formula	symmetry	case	theory	remark	highest phonon wavenumber at q = 0 (without LO–TO splitting) [cm-1]
Ba2LuAuO6	Fm-3m	-	PBEsol	without LO-TO splitting	708
LaTi2Ga2	I4/mmm	on the lattice of LaSc2Ga2	PET-OMat-S (machine-learned potential)	without LO-TO splitting	195